Simulation summary

Ra3IBr5 (Imm2); r2SCAN+rVV10; energy of formation: -2.40 eV/atom
tetragonal Rh2UO6 (P4_2/mnm); GGA-PBEsol; energy of formation: -1.82 eV/atom
hexagonal ordered Hf0.5Zr0.5N (P-6m2); r²SCAN; energy of formation: -1.88 eV/atom
orthorhombic WOsB (Ima2); r²SCAN; energy of formation: -0.15 eV/atom
monoclinic W3GeSi5 (Cm); GGA-PBEsol; energy of formation: -0.36 eV/atom
hexagonal NbVN2 (P-6m2); GGA-PBEsol; energy of formation: -1.28 eV/atom
orthorhombic LuNiC2 (Amm2); GGA-PBE; energy of formation: -0.30 eV/atom
monoclinic Hf2GeO6 (C2/c); r²SCAN; energy of formation: -3.12 eV/atom
tetragonal TiTaRuAl (P4mm); PET-MAD-S 1.6 (machine-learned potential); energy of formation: -0.37 eV/atom
monoclinic AgNiF4 (P2_1/c); r²SCAN; energy of formation: -1.79 eV/atom
cubic Zr4N3H (Pm-3m); r²SCAN; energy of formation: -1.53 eV/atom
Fe3Co2 (I4/mmm); r²SCAN; energy of formation: -0.19 eV/atom
orthorhombic Ca3PN (Pnma); r2SCAN+rVV10; energy of formation: -1.28 eV/atom
rhombohedral Fe2Co2RhIr3 (R3m); r²SCAN; energy of formation: -0.03 eV/atom
NaTl2VO4 (Imm2); r²SCAN; energy of formation: -1.86 eV/atom
cubic CaICl (calcium chloride iodide) (P2_13); r²SCAN; energy of formation: -2.27 eV/atom
cubic Rb2NaCrCl6 (Fm-3m); r2SCAN+U; energy of formation: -1.93 eV/atom
monoclinic Lu2CdSnO6 (Cm); r2SCANh; energy of formation: -2.67 eV/atom
rhombohedral CsY(CO3)2 (R-3m); HSE; energy of formation: -2.25 eV/atom
orthorhombic Sr4Pt5Sn3 (Amm2); r²SCAN; energy of formation: -0.82 eV/atom
CaBeF4 (I41/amd); r²SCAN; energy of formation: -3.91 eV/atom
tetragonal BaPdSn2Bi (I4mm); r²SCAN; energy of formation: -0.64 eV/atom
cubic Sc2MgRu (Fm-3m); r²SCAN; energy of formation: -0.30 eV/atom
tetragonal Cs2PdBr5 (P4/mmm); r2SCAN+rVV10; energy of formation: -1.28 eV/atom